We ran r2SCAN+rVV10 on Ba2Pt2Al (No. 166) and found that its monolayer thickness t (top to bottom atomic plane) is 5.22 Å, its single-layer strain on separation from the parent crystal is 0.8 %, its layer-to-layer distance in the crystal is 9.68 Å and its closest atomic contact between neighboring layers is 4.31 Å.
When AsP (No. 11) is calculated with r2SCAN+rVV10, the monolayer thickness t (top to bottom atomic plane) is 1.44 Å, the single-layer strain on separation from the parent crystal is -0.4 %, the layer-to-layer distance in the crystal is 4.64 Å and the closest atomic contact between neighboring layers is 3.79 Å.
When Sr(ClO4)2·4H2O (No. 2) is calculated with r2SCAN+rVV10, the monolayer thickness t (top to bottom atomic plane) is 8.97 Å, the layer-to-layer distance in the crystal is 9.72 Å and the closest atomic contact between neighboring layers is 1.78 Å.
We ran r2SCAN+rVV10 on Sn2SeS3 (No. 31) and found that its monolayer thickness t (top to bottom atomic plane) is 3.07 Å, its layer-to-layer distance in the crystal is 6.07 Å and its closest atomic contact between neighboring layers is 3.69 Å.
When Zr2NbS6 (C2/m) is calculated with r2SCAN+rVV10, the monolayer thickness t (top to bottom atomic plane) is 2.98 Å, the single-layer strain on separation from the parent crystal is 0.0 %, the layer-to-layer distance in the crystal is 5.88 Å and the closest atomic contact between neighboring layers is 3.53 Å.
When CsGaH (No. 12) is calculated with r2SCAN+rVV10, the monolayer thickness t (top to bottom atomic plane) is 3.74 Å, the layer-to-layer distance in the crystal is 5.66 Å and the closest atomic contact between neighboring layers is 3.96 Å.
We ran r2SCAN+rVV10 on RaPb2As2 (No. 166) and found that its monolayer thickness t (top to bottom atomic plane) is 7.25 Å, its single-layer strain on separation from the parent crystal is -1.5 %, its layer-to-layer distance in the crystal is 9.71 Å and its closest atomic contact between neighboring layers is 3.63 Å.
We ran r2SCAN+rVV10 on NbMoS4 (No. 6) and found that its monolayer thickness t (top to bottom atomic plane) is 3.13 Å, its single-layer strain on separation from the parent crystal is 0.0 %, its layer-to-layer distance in the crystal is 6.06 Å and its closest atomic contact between neighboring layers is 3.49 Å.
When LiPuI4 (No. 10) is calculated with r2SCAN+rVV10, the monolayer thickness t (top to bottom atomic plane) is 3.62 Å, the layer-to-layer distance in the crystal is 6.90 Å and the closest atomic contact between neighboring layers is 4.23 Å.